First-principles data

K2Fe(SO4)F3 (Pbcn)
functional: r2SCAN+U
electric field gradient Vzz at S: -3.46 ×10²¹ V/m²
asymmetry parameter η of the S EFG tensor: 0.96
magnitude of e²qQ/h at the S site: 5.80 MHz
maximum sulfur nuclear quadrupole resonance (NQR) frequency: 3.32 MHz

Ta-Ni-Pd compound TaNiPd2 (I4/mmm)
functional: r2SCAN
electric field gradient Vzz at Ta: -7.05 ×10²¹ V/m²
asymmetry parameter η of the Ta EFG tensor: 0.00
magnitude of e²qQ/h at the Ta site: 541 MHz
maximum tantalum nuclear quadrupole resonance (NQR) frequency: 116 MHz
electric field gradient Vzz at Ni: -7.20 ×10²¹ V/m²
asymmetry parameter η of the Ni EFG tensor: 0.00

LiSbP4O12 (C2/c)
functional: r2SCAN
electric field gradient Vzz at Li: 0.179 ×10²¹ V/m²
asymmetry parameter η of the Li EFG tensor: 0.09
magnitude of e²qQ/h at the Li site: 0.173 MHz
maximum lithium nuclear quadrupole resonance (NQR) frequency: 0.087 MHz
electric field gradient Vzz at Sb: -7.83 ×10²¹ V/m²
asymmetry parameter η of the Sb EFG tensor: 0.73

TlMgCrF6 (Ima2)
functional: r2SCAN+U
electric field gradient Vzz at Tl: 5.40 ×10²¹ V/m²
asymmetry parameter η of the Tl EFG tensor: 0.12
electric field gradient Vzz at Mg: -0.72 ×10²¹ V/m²
asymmetry parameter η of the Mg EFG tensor: 0.07
magnitude of e²qQ/h at the Mg site: 3.45 MHz
maximum magnesium nuclear quadrupole resonance (NQR) frequency: 1.03 MHz

Hf-Ru-Pt-Al compound HfRuPtAl (I-4m2)
functional: r2SCAN
electric field gradient Vzz at Al: 0.31 ×10²¹ V/m²
asymmetry parameter η of the Al EFG tensor: 0.00
magnitude of e²qQ/h at the Al site: 1.08 MHz
maximum aluminum nuclear quadrupole resonance (NQR) frequency: 0.325 MHz

SrLaFeSnO6 (Pc)
functional: r2SCAN+U
electric field gradient Vzz at Sr: -4.91 ×10²¹ V/m²
asymmetry parameter η of the Sr EFG tensor: 0.47
magnitude of e²qQ/h at the Sr site: 36.2 MHz
maximum strontium nuclear quadrupole resonance (NQR) frequency: 5.92 MHz
electric field gradient Vzz at La: -11.0 ×10²¹ V/m²
asymmetry parameter η of the La EFG tensor: 0.33

Fe-Rh-Pt compound FeRh2Pt (I-4m2)
functional: r2SCAN
electric field gradient Vzz at Fe: -2.04 ×10²¹ V/m²
asymmetry parameter η of the Fe EFG tensor: 0.00

Nb-Ir-Au compound Nb6IrAu (Pm-3)
functional: r2SCAN
electric field gradient Vzz at Nb: 8.86 ×10²¹ V/m²
asymmetry parameter η of the Nb EFG tensor: 0.63
magnitude of e²qQ/h at the Nb site: 68.5 MHz
maximum niobium nuclear quadrupole resonance (NQR) frequency: 11.0 MHz
electric field gradient Vzz at Ir: 0.00 ×10²¹ V/m²
electric field gradient Vzz at Au: 0.00 ×10²¹ V/m²